- zinc-blende gallium antimonide (F4̄3m, cubic), C diffusing interstitially, charge state 0: HSE06 hybrid DFT migration barrier for 3D percolation 0.48 eV
- Y₃Ag₃Ge₂Si (P6̄2m, hexagonal): r2SCAN meta-GGA average partial charge on yttrium by Bader partitioning 1.68 e, average partial charge on silver by Bader partitioning -0.48 e, average partial charge on germanium by Bader partitioning -1.41 e, average partial charge on silicon by Bader partitioning -0.78 e
- MgGa₂SiAs₄ (I4̄2m, tetragonal), point defect V_Mg: HSE06 hybrid DFT ε(-1/-2) − Ev 0.70 eV, Ec − ε(-1/-2) 0.85 eV
- WMoTiC₃ (P6̄, hexagonal): r2SCAN meta-GGA minimum optical phonon frequency ω_min at the Γ point (imaginary modes negative) 154.1 cm-1
- YRh3C (Pm-3m): r2SCAN meta-GGA perceptual lightness L* 80, a* -6, CIELAB b* (+ yellow, − blue) 2, C* value in CIELAB color space 6
- AgGaTeSe (Cc, monoclinic): HSE06 with spin–orbit coupling Seebeck coefficient at zero doping and 600 K with 1/τ(E) ∝ DOS(E) -995 μV K⁻¹, Seebeck coefficient at zero doping and 900 K with 1/τ(E) ∝ DOS(E) -675 μV K⁻¹
- TaW₁₇MoS₃₅ (Cm, monoclinic): optB86b-vdW volumetric mass density 7.75 g/cm^3, signed distance to the hull of all other phases (positive above) 74 meV per atom
- RbPbGaTe₃ (Cmcm, orthorhombic): r2SCAN+rVV10 closest Ga–Te contact distance 2.60 Å, closest Pb–Te contact distance 3.17 Å, closest Rb–Te contact distance 3.68 Å
- (001)-oriented Ag₂Ga₂TeS₃ surface (C2, monoclinic), terminated by S over Ga, from the bulk band edges: HSE06 hybrid DFT surface ionisation energy 6.43 eV
- KLi2BiCl6 (R-3): r2SCAN+rVV10 closest Li–Cl contact distance 2.52 Å, closest Bi–Cl contact distance 2.71 Å, closest K–Cl contact distance 3.11 Å
- AuGaSe₂ (P4₂/m, tetragonal), conduction electrons: HSE06 with spin–orbit coupling Seebeck coefficient S at T = 300 K and doping concentration 1e+18 cm⁻³ -458 μV K⁻¹, Seebeck coefficient S at T = 300 K and doping concentration 1e+19 cm⁻³ -266 μV K⁻¹, Seebeck coefficient S at T = 300 K and doping concentration 1e+20 cm⁻³ -116 μV K⁻¹, Seebeck coefficient S at T = 300 K and doping concentration 1e+21 cm⁻³ -41 μV K⁻¹
- Ca6ZrS8 (Fm-3m), at 300 K: r2SCAN meta-GGA ω at 50% κph accumulation (100 nm grains) 93 cm-1, ω at 90% κph accumulation (100 nm grains) 217 cm-1